Formula; Symmetry; Method; Remark; Total magnetic moment per formula unit [μB]
Co3Ni; P-6m2; DFT (r2SCAN); -; 6.10
TaCrMoC3; P3m1; DFT (PBE); another spin order may be lower; 1.64
Sn3Se2S4; P-3m1; r2SCAN+rVV10; -; 0.00
CoAgGe; Pnma; DFT (r2SCAN); the magnetic order is undecided; 0.00
PbCr2O5; P2_1/m; WC; not the ground state; 0.00
GdI2Br; C2/m; r2SCAN+rVV10; -; 0.00
LuBO3; R3; DFT (r2SCAN); -; 0.00
Sr2Cr3CoAs4; C2/m; DFT (r2SCAN); -; 9.0
PbCd2S3; Pmn21; r2SCAN+rVV10; -; 0.00
Co2Ni; Pnma; DFT (PBEsol); -; 3.85
CoNb; Pm-3m; DFT (r2SCAN); -; 1.87
Pt8Ni; I4/mmm; DFT (PBEsol); doubtful; 2.00
Tl2AlBS4; C2; DFT (r2SCAN); -; 0.00
Al2Si; P4/mmm; DFT (r2SCAN); -; 0.00
Ta3WFe2; P4/mmm; TM; another spin order may be lower; 1.45
OsRuFe2P4; Pm; r2SCAN+SOC; "doubtful: the run may have ended in a false, metastable or unconverged electronic or spin state; another spin order may be lower"; 0.91